Crystal & Space group & System & Functional & Remark & Result \\
\hline
hexagonal La(0001)/BeSiN$_2$(100) interface & - & - & r²SCAN+rVV10 & - & shortest nearest-neighbor distance across the interface 2.37 angstrom; dipole potential step across the interface -0.66 eV \\
La2ZnPtO6 & P21/c & Pt on Zn's site & r²SCAN with HSE06 band edges & further charges may be stable & zero-phonon line (ZPL) for hole capture at q = +1 1.80 eV; d$_{FC}$ (hole capture, initial charge state +1) 0.63 eV; mean phonon energy E$_{ph}$ for capture of a hole by the +1 charge state 47 meV; lower limit on the Huang–Rhys factor for hole capture by a center of charge +1 13.2; classical energy barrier for hole capture by multiphonon emission at charge +1 0.55 eV; peak photon energy emitted if hole capture by the +1 charge state is radiative 1.17 eV \\